Cr5Ir6Al in Immm / r²SCAN / energy above the hull (EAH) 25 meV atom⁻¹ / cohesion energy 5.67 eV per atom / DOS(EF) 0.70 per eV per atom / Sommerfeld constant without mass enhancement 19.9 mJ/(mol K²) / volumetric mass density 14.62 g/cm^3 / SOC-corrected formation energy -0.351 eV per atom
Li4Y3US8 in R-3m / r²SCAN / energy above the hull (EAH) 20 meV atom⁻¹ / cohesion energy 5.00 eV per atom / DOS(EF) 0.05 per eV per atom / Sommerfeld constant without mass enhancement 1.8 mJ/(mol K²) / volumetric mass density 3.95 g/cm^3 / SOC-corrected formation energy -2.012 eV per atom
PuPdPt2 in P4/mmm / r²SCAN / energy above the hull (EAH) 0.0 meV atom⁻¹ / cohesion energy 5.54 eV per atom / DOS(EF) 0.65 per eV per atom / Sommerfeld constant without mass enhancement 6.12 mJ/(mol K²) / volumetric mass density 17.42 g/cm^3 / SOC-corrected formation energy -0.867 eV per atom
a-Fe61B31Zr8 / r²SCAN (remark: a learned potential made the glass) / S_vib(300 K) 2.77 k_B per atom / ZPE 54.7 meV atom⁻¹
Sc3HfPd4 in R-3m / r²SCAN / energy above the hull (EAH) 17 meV atom⁻¹ / cohesion energy 5.19 eV per atom / DOS(EF) 0.63 per eV per atom / Sommerfeld constant without mass enhancement 11.92 mJ/(mol K²) / volumetric mass density 8.50 g/cm^3 / SOC-corrected formation energy -0.834 eV per atom
Hf10Sn7 in P-31m / r²SCAN / energy above the hull (EAH) 9 meV atom⁻¹ / cohesion energy 5.51 eV per atom / DOS(EF) 0.51 per eV per atom / Sommerfeld constant without mass enhancement 20.2 mJ/(mol K²) / volumetric mass density 11.7 g/cm^3 / SOC-corrected formation energy -0.429 eV per atom
SrPdPtGa2 in P4/nmm / r²SCAN / energy above the hull (EAH) 62 meV atom⁻¹ / cohesion energy 4.26 eV per atom / DOS(EF) 0.55 per eV per atom / Sommerfeld constant without mass enhancement 6.45 mJ/(mol K²) / volumetric mass density 8.84 g/cm^3 / SOC-corrected formation energy -0.796 eV per atom
β-dichromium nitride (Cr2N), uniaxially strained by +1% along [1-100] / PBEsol+DMFT / linear specific heat coefficient γ 12.480 mJ/(mol K²)